crystal	symmetry	case	functional	remark	result
wurtz-stannite Ag2CdS4Si	-	hole trapped by its own lattice distortion	r²SCAN	no self-trapped carrier was found	E_trap 0.00 eV
HgCd2Te2Se	Cmc21	self-trapped hole	r2SCAN+rVV10	no self-trapped carrier was found	E_trap 0.00 eV
monoclinic AsCdPSi	Cc, no. 9	electron trapped by its own lattice distortion	r²SCAN	no self-trapped carrier was found	E_trap 0.00 eV
HgCd3Te4	P-4m2	self-trapped hole	r2SCAN+rVV10	no self-trapped carrier was found	E_trap 0.00 eV
WZ InP	-	hole trapped by its own lattice distortion	r2SCAN+rVV10	no self-trapped carrier was found	E_trap 0.00 eV
trigonal In2Mg2Se5	P-3m1, no. 164	hole trapped by its own lattice distortion	r2SCAN+rVV10	-	E_trap 0.12 eV; level energy relative to the VBM (E − E_VBM) 0.64 eV; energy cost of the lattice distortion 0.52 eV
orthorhombic BeN2Si	Pna21, no. 33	hole trapped by its own lattice distortion	r²SCAN	-	E_trap 0.15 eV; level energy relative to the VBM (E − E_VBM) 1.31 eV; energy cost of the lattice distortion 1.16 eV
tetragonal AsFSrZn	P4/nmm, no. 129	hole trapped by its own lattice distortion	r²SCAN	no self-trapped carrier was found	E_trap 0.00 eV
HgZnTe2	P-4m2	self-trapped hole	r2SCAN+rVV10	no self-trapped carrier was found	E_trap 0.00 eV
chalcopyrite GeMgP2	-	electron trapped by its own lattice distortion	r²SCAN	no self-trapped carrier was found	E_trap 0.00 eV
Cd2ZnTe3	Cc	self-trapped hole	r2SCAN+rVV10	no self-trapped carrier was found	E_trap 0.00 eV
C6H11N3	C2/c	self-trapped electron	r2SCAN+rVV10	-	E_trap 0.58 eV; energy level below the conduction band minimum 2.74 eV; energy cost of the lattice distortion 2.16 eV